Calculated properties

Crystal; Symmetry; Method; Theoretical Eg (direct) [eV]
AlSi3As; Cc; HSE06; 1.70